According to PBEsol, CaSr₂O₂ClBr (I4mm, No. 107) has an effective mass of electrons of 0.33 m0.
At the r²SCAN+U+rVV10 level, RbCaMnBr5 (C2/c) shows an effective mass of electrons of 1.60 m0.
At the TASK level, Al₆AsP₅ (R3, No. 146) shows an effective mass of electrons of 0.32 m0.
At the r²SCAN+rVV10 level, AuTlBr₂ (C2/m, No. 12) shows an effective mass of electrons of 0.60 m0.
According to r2SCAN, LaSeS (P21/c) has an effective mass of electrons of 0.43 m0.
At the PBEsol level, Y2S3 (Fddd) (+2% biaxial strain in the (001) plane, other dimensions held) shows an effective mass of electrons of 0.47 m0.
At the HSE06 with spin-orbit coupling where it matters, over all directions level, Y3ScO6 (Ia-3) (carriers: electrons) shows an effective mass of electrons of 0.67 m0.
According to r2SCAN, Mg₂Zn₃STe₄ (R3m, No. 160) has an effective mass of electrons of 0.18 m0.
At the r²SCAN+rVV10 level, C₄H₆Cl₂N₂OV (P1̄, No. 2) shows an effective mass of electrons of 21.00 m0.
According to r2SCAN, YbTlO₂ (R3̄m, No. 166) has an effective mass of electrons of 0.56 m0.
At the r²SCAN+SOC level, Mg2Zn4Se5Te (P3m1) shows an effective mass of electrons of 0.15 m0.
According to LDA, Be₂GeSiP₄ (I4̄, No. 82) has an effective mass of electrons of 0.33 m0.
At the WC level, Al₃InPSb₃ (Pmm2, No. 25) shows an effective mass of electrons of 0.09 m0.
At the HSE06 level, Sn₅PbTe₆ (C2/m, No. 12) (remark: doubtful) shows an effective mass of electrons of 0.12 m0.
According to PBEsol, TaInO₄ (Cmc2₁, No. 36) has an effective mass of electrons of 0.46 m0.
At the HISS level, Ag₃AsS₄ (I4̄2m, No. 121) shows an effective mass of electrons of 0.23 m0.
At the r²SCAN+rVV10 level, Ir2RhP3I5Cl (Cm) (remark: doubtful: the gap is so narrow that the bands may be inverted) shows an effective mass of electrons of 0.44 m0.
According to TASK, Cd₂Mg₂Cs₄Sb₃As (Fmm2, No. 42) (under 1.5 GPa) has an effective mass of electrons of 0.25 m0.
At the r²SCAN+rVV10 level, OsAgCl₅ (C2/c, No. 15) shows an effective mass of electrons of 13.00 m0.
At the WC level, SnZnNa₂Se₄ (I4̄2m, No. 121) (remark: doubtful) shows an effective mass of electrons of 0.44 m0.
At the r²SCAN+rVV10 level, C₁₄H₁₂CuN₆NiO₂ (C2/c, No. 15) shows an effective mass of electrons of 30.00 m0.
At the r²SCAN+U level, AlFeZnO₄ (Imma, No. 74) shows an effective mass of electrons of 2.50 m0.
According to GLLB-SC, BeZn3Se4 (P-43m) has an effective mass of electrons of 0.16 m0.
At the r²SCAN+rVV10 level, C10H6N2O4Se2 (P21/c) shows an effective mass of electrons of 5.40 m0.
According to PBEsol, Ag₂BaSiTeS₂Se (P1, No. 1) (remark: doubtful) has an effective mass of electrons of 0.49 m0.
At the r²SCAN+rVV10 level, In₂LaCsBr₆ (R3, No. 146) shows an effective mass of electrons of 33.00 m0.
At the r²SCAN+rVV10 level, ZrNa₂I₆ (R3̄, No. 148) shows an effective mass of electrons of 3.00 m0.
At the r²SCAN+rVV10 level, OsICl₆ (C2/m, No. 12) shows an effective mass of electrons of 2.50 m0.
At the rVV10 level, C26H12S8 (P-1) (remark: doubtful) shows an effective mass of electrons of 3.06 m0.
According to r²SCAN+rVV10, Sr2SnSe4 (P21/m) has an effective mass of electrons of 0.43 m0.
According to r²SCAN+rVV10, NaPb2ScCl8 (P2/m) has an effective mass of electrons of 1.50 m0.
According to r2SCAN, Ag3PtRh3O8 (C2/m) has an effective mass of electrons of 0.68 m0.